First-principles data

Formula & Space group & Method & Result \\
\hline
TaNbP2 & Cm & MACE-MPA-0 (machine-learned potential) & cell volume V (16 atoms) 247.6 Å³ \\
Cr3Si-type Nb$_{3}$Rh & - & r²SCAN & volume of the unit cell (8 atoms) 136.6 Å³; volume per atom 17.07 Å³ \\
xenotime YPO$_{4}$ & - & r²SCAN & cell volume V 287.2 Å³; number of formula units Z 4 \\
HfCrN$_{2}$ & P-6m2 & SevenNet-l3i5 (machine-learned potential) & unit cell volume (Z = 1) 41.85 Å³; volume per atom 10.46 Å³ \\
Ti$_{2}$Al$_{3}$C$_{4}$ & P6$_{3}$/mmc & PET-OMAD-S (machine-learned potential) & cell volume V 192.0 Å³; number of formula units Z 2 \\
Ti2NbMoN2 & P4mm & HSEsol & conventional cell volume 71.55 Å³; number of formula units Z 1; volume per atom 11.93 Å³ \\
SnGe & R-3m & PET-OMAD-S (machine-learned potential) & cell volume V (hexagonal axes) 345.2 Å³; number of atoms in the cell 12; volume per atom 28.77 Å³ \\
Pd12Zn3As & P4/mmm & r²SCAN & unit cell volume (16 atoms) 234.6 Å³; volume per atom 14.66 Å³ \\